compound	space group	system	method	result
La$_3$Pd$_4$Ga$_2$	C2/m	-	r2SCAN	nearest neighbours (Pd–Ga) 2.61 Å; nearest neighbours (La–Pd) 2.94 Å
Sr$_2$Ir$_3$PtGa$_4$	P-4m2	neutral native Pt interstitial, 30-atom simulation cell	TM	density of states within about 0.4 eV of the Fermi level 0.379 states/eV per atom
SrGa$_2$O$_4$ (strontium gallate)	P2$_1$/c	N on the O site, crystallographic site 4e, x/a = 0.45, y/b = 0.14, z/c = 0.47	HSE06	emission width at 300 K (hole capture at charge -1) 0.77 eV
MgZrCdTl	Pmmm	-	r2SCAN	field gradient Vzz (Mg) 1.52 ×10²¹ V/m²; field gradient's asymmetry (Mg) 0.45; quadrupole coupling size (Mg) 7.33 MHz; highest NQR line (Mg) 2.12 MHz; field gradient Vzz (Zr) -1.24 ×10²¹ V/m²; field gradient's asymmetry (Zr) 0.65
LiBSe2	I-42d	-	MS0	hole mass (harmonic mean over directions) 0.416 m_e; median energy of the optical transitions 6.761 eV
TiTa2Nb2B6	Cmmm	-	r2SCAN	resistivity times mean free path along worst axis 19.0 ×10⁻¹⁶ Ω m²
BiF4	P1	-	r2SCAN+D3(BJ)	hole mass (harmonic mean over directions) 1.211 m_e
Ta$_4$Mo	-	film, in (001) orientation,, roughly 8 Å in thickness, a {100} face of the cubic parent, outermost tantalum substituted with niobium	PBEsol	mean distance to the nearest neighbour 2.762 Å; height between the outermost atoms 6.259 Å; distance from a replaced site to the nearest atom of the rest of the film 2.756 Å